r2SCAN+rVV10 gives the YB$_4$(100) (P4/mbm)/SrMg$_2$Sb$_2$(0001) (P$\bar{3}$m1) interface (remark: this method failed a lab check: work of separation) a work of separation of 1.61 J/m2.

r2SCAN+rVV10 predicts that C$_{15}$H$_{15}$FN$_4$O$_4$ (space group P$\bar{1}$) has a conduction-band effective mass of 3.20 m₀.

PBEsol with spin–orbit coupling gives NaPt$_3$B (space group P6/mmm) an a-axis resistivity at room temperature of 10 μΩ cm and a resistivity parallel to c at room temperature of 7.5 μΩ cm.

DFT (r2SCAN) gives DyFe2B2 (space group #70) a ΔE$_f$ of -0.28 eV/atom.